Computed values

1. Tl2MnBr4 (P21/m): r2SCAN+U+rVV10 EFG V<sub>zz</sub> (Mn) 1.15 ×10²¹ V/m², asymmetry parameter η of the Mn EFG tensor 0.43, unsigned quadrupole coupling constant (QCC) of Mn 9.17 MHz, max. NQR freq. (Mn) 2.66 MHz
2. Y<sub>2</sub>Sc<sub>5</sub>Ni<sub>3</sub> (Cmc2<sub>1</sub>, no. 36): r²SCAN magnetization M 0.00 Bohr magnetons per atom
3. RbK4CuAs2 (P63/mmc): r2SCAN + spin-orbit coupling VB spin splitting 0.00 meV, valence-band spin-splitting coefficient α 0.00 eV Å, conduction-electron spin splitting 0.00 meV, spin-splitting strength α in the conduction band 0.00 eV Å
4. PtTa on top of amorphous HfO<sub>2</sub>: r2SCAN with HSE06 band edges (remark: a learned potential made the glass; doubtful) E<sub>F</sub> − E<sub>v</sub> at the interface 3.843 eV
5. MgTiNi2 (P4/mmm): r²SCAN average volume of magnesium atoms by Bader partitioning 5.8 Å³, average volume of titanium atoms by Bader partitioning 9.6 Å³, average volume of nickel atoms by Bader partitioning 19.9 Å³
6. Ni5SnS2 (I4/mmm): r2SCAN+rVV10 width of the photon-energy range with hyperbolic dispersion 0.00 eV, mean imaginary part of the interband dielectric function from 800 to 2500 nm 34
7. cubic Cu<sub>3</sub>VS<sub>4</sub>(100) deposited on orthorhombic SrBi<sub>2</sub>Ta<sub>2</sub>O<sub>9</sub>(100): r2SCAN+rVV10 shortest interfacial contact distance 2.02 Å
8. Ti<sub>3</sub>Mn<sub>2</sub>Si<sub>3</sub> (Cmcm, no. 63): r²SCAN stiffness coefficient c<sub>44</sub> 91.3 GPa, stiffness coefficient c<sub>55</sub> 113 GPa, stiffness coefficient c<sub>66</sub> 110 GPa
9. Tl<sub>2</sub>VF<sub>6</sub> (Immm, no. 71): r2SCAN+U N<sub>V</sub> (300 K) 1.1e+21 per cm³, energy separation to the next valence band of the same spin 1.46 eV, energy offset to the valence-band maximum of the other spin channel 1.45 eV
10. niobium tetrafluoride (NbF<sub>4</sub>) (I4/mmm, no. 139): r2SCAN+rVV10 theoretical band-gap energy 0.94 eV
11. Cu<sub>2</sub>CrS<sub>4</sub> (I-42m, no. 121): r2SCAN + spin-orbit coupling (remark: The undoped crystal's own electrons and holes change the coefficient by 10 μV/K or more up to 10¹⁹ per cm³ at 600 K and up to 10²⁰ at 900 K, and the second set's often at heavier doping and lower temperature too. Those values hang on the gap, and on giving electrons and holes the same relaxation time. r2SCAN usually makes a gap too narrow. HSE06 gives these bands a gap of 1.15 eV) intrinsic electrical conductivity divided by the relaxation time at 300 K 0.0021 ×10¹⁸ per Ω m s, intrinsic electrical conductivity divided by the relaxation time at 600 K 0.26 ×10¹⁸ per Ω m s, intrinsic electrical conductivity divided by the relaxation time at 900 K 1.7 ×10¹⁸ per Ω m s
12. ordered ZnTe<sub>0.25</sub>Se<sub>0.75</sub> (R3m, no. 160), F on the Se site, Wyckoff position 3a at (0, 0, 0.56), chemical potentials most favourable to the defect: r2SCAN+rVV10 with HSE06 band edges formation energy for E<sub>F</sub> in the middle of the band gap 1.62 eV